Simulation summary

PBEsol predicts that Ta2P [I4/mcm] has a unit cell volume (Z = 4) of 183.2 Å³ and a volume per atom of 15.27 Å³.
r2SCAN predicts that PtAlNbO6 [P42nm] has a unit cell volume (Z = 2) of 189.0 Å³ and a volume per atom of 10.50 Å³.
LDA gives BaCaPd2O6 [Amm2] a unit cell volume of 236.6 Å³ and a number of atoms in the cell of 20.
r2SCAN predicts that scandium oxyfluoride (ScOF) [P21/c] has a unit cell volume of 147.6 Å³ and a number of formula units Z of 4.
PBE gives fcc platinum a unit cell volume (4 atoms) of 62.53 Å³.
r2SCAN predicts that MgPd6Au [P4/mmm] has a unit cell volume of 123.1 Å³ and a number of formula units Z of 1.
r2SCAN predicts that GaAl(BO3)2 [C2] has a unit cell volume of 329.6 Å³ and a number of formula units Z of 4.
r2SCAN gives Pd6ZnAl [P4/mmm] a unit cell volume of 116.2 Å³ and a number of atoms in the cell of 8.